Simulation summary

Formula & Symmetry & Method & Theoretical onset above band gap [eV] & Onset of direct absorption at 10 per μm [eV] & Direct absorption at 589 nm [per μm] & Efficiency of an ideal solar cell 0.5 μm thick by direct absorption [%] \\
\hline
monoclinic BiCrS$_{3}$ & P2$_{1}$/m & r²SCAN+rVV10 shifted to the HSE06 gap & 0.09 & 1.83 & 12 & 29.8 \\
orthorhombic GeSeTe$_{3}$Zr & Cmc2$_{1}$ & r²SCAN+rVV10 shifted to the HSE06 gap & 0.41 & 2.02 & 12 & 21.3 \\